Calculated properties

SrMnO3 (C2221) was studied in PBE+U, where its cell volume V equals 488.0 Å³ and its number of formula units Z equals 8.